K5NaO2Se [P4/mmm, tetragonal] | r2SCAN+rVV10 | number of 3p electrons per potassium atom in filled states: 6.0 | potassium 3p band centre (filled states only, valence band top at zero): -13.40 eV | number of 2p electrons per oxygen atom in filled states: 5.4 | oxygen 2p band centre (filled states only, valence band top at zero): -0.38 eV | number of 4p electrons per selenium atom in filled states: 5.3 | selenium 4p band centre (filled states only, valence band top at zero): -0.98 eV
Ga2Ni [Fm-3m, cubic], spin-orbit: if heavy | r2SCAN with the coupling to phonons | γ (r2SCAN, with SOC correction if any): 3.90 mJ/(mol K²)
Rh7Sb6Tb4 [Im-3m, cubic] | r2SCAN meta-GGA | interband imaginary permittivity ε″ at 0.5 eV: 37 | interband imaginary permittivity ε″ at 0.75 eV: 37 | interband imaginary permittivity ε″ at 1 eV: 27 | interband imaginary permittivity ε″ at 1.25 eV: 28 | interband imaginary permittivity ε″ at 1.5 eV: 23 | interband imaginary permittivity ε″ at 2 eV: 19
CrCsO7V2 [P2/c, monoclinic] | r2SCAN+U | energy above the convex hull: 14 meV atom⁻¹ | theoretical density: 4.52 g/cm^3
cotunnite-type strontium hydride [Pnma, orthorhombic] | r2SCAN meta-GGA | highest phonon frequency ω_max: 1118 cm-1 | frequency of the highest longitudinal optical (LO) mode at the Γ point: 1118 cm-1 | average phonon frequency ⟨ω⟩: 575 cm-1 | θ_D (from mean phonon frequency): 1102 K | maximum phonon gap width Δω_max: 375 cm-1 | zero-point vibrational energy: 106.8 meV atom⁻¹
K4OS3Zn2 [Cm, monoclinic] | r2SCAN meta-GGA | mean atomic volume: 23.7 Å^3/atom
CsF6K2Rb3 [C2/m, monoclinic] | r2SCAN meta-GGA | electron effective mass: 0.49 m_0
AsNpTe [P4/nmm, tetragonal], uniaxial [001] strain of +3% | DFT-LDA | density of electronic states g(E) within roughly 0.2 eV on either side of the Fermi level: 2.925 states/eV per atom | spin polarisation in the vicinity of the Fermi level: 93.25 % | largest local spin magnetic moment μ_spin: 3.547 Bohr magnetons
Pd3Y2Zn [P63/mmc, hexagonal] | r2SCAN meta-GGA | E_form: -0.80 eV per atom
Co3PdSb8 [P2/m, monoclinic] | r2SCAN meta-GGA | E_form: -0.15 eV per atom
InO8Se2V [Pm, monoclinic] | r2SCAN meta-GGA | magnitude of the V quadrupole coupling constant: 8.43 MHz | highest-frequency V NQR line: 1.71 MHz
MgNi6Sn6 [P6/mmm, hexagonal] | r2SCAN meta-GGA | shear modulus of elasticity: 46.6 GPa | elastic modulus (E): 124 GPa | ν: 0.33 | theoretical density: 8.58 g/cm^3 | inverse volume compressibility: 122 GPa | universal elastic anisotropy index: 0.69
Pb4Mg2Se5Te [P-3m1], -1.2% biaxial strain in the (11-20) plane | r2SCAN meta-GGA | electron effective mass: 0.26 m_0
Cu2HgS3SiTe [Cm, monoclinic] | r2SCAN meta-GGA | energy separation ΔE to the next valence band: 0.00 eV
MgCd4S5 [I-4] | r2SCAN meta-GGA (remark: signs depend on the cell's orientation) | second-harmonic generation coefficient d14: 8.46 pm/V | second-harmonic generation coefficient d31: 6.26 pm/V
Cr3MnSe8Tl3 [R-3m, rhombohedral] | r2SCAN meta-GGA | total DOS at the Fermi energy calculated with SOC: 0.16 per eV per atom
Ni3Co4Ge2 [P-3m1] | DFT (PBEsol) | lowest ω_opt(Γ) (< 0 if imaginary): 80.50 cm-1
B4Mn2Nb [Immm, orthorhombic] | DFT-LDA (remark: doubtful: it includes the strain energy of another functional's geometry) | E_form: -0.66 eV per atom
Mo11V(001) surface [Immm, orthorhombic], d_slab = 6.6 Å | HSEsol | theoretical energy band gap: 0.00 eV
alpha-NbO2 [I41/a], at 600 K | r2SCAN meta-GGA | a-axis phonon thermal conductivity κ_ph: 3.2 W/mK | b-direction phonon thermal conductivity k_ph: 3.2 W/mK | κ_L,c: 4.1 W/mK
Al6CaNi [P4/mmm, tetragonal] | r2SCAN meta-GGA | CIELAB lightness L*: 79 | CIELAB a*: -3 | CIELAB b*: -4 | chroma (C*_ab): 5
cubic double perovskite strontium aluminum tantalate, Pd-on-Ta substitution, sublattice concentration 1/4 | DD-PBE0 | theoretical widest band gap in the vicinity of the Fermi level: 3.091 eV | theoretical energy gap between occupied and unoccupied states: 0.000 eV | total spin moment per cell: 1 Bohr magnetons | largest local spin magnetic moment μ_spin: 0.087 Bohr magnetons
monoclinic HfO2 [P21/c], Sc on Hf's site next to a vacancy of O | HSE06 hybrid DFT (remark: at or just beyond a band edge in HSE06) | (2-/3-) CTL above the VBM: 5.82 eV | (2-/3-) CTL below the CBM: -0.13 eV
ordered ZnS0.25Se0.75 [I-42m, tetragonal], uniaxial [001] strain of +2% | HSE06 hybrid DFT | theoretical energy band gap: 2.55 eV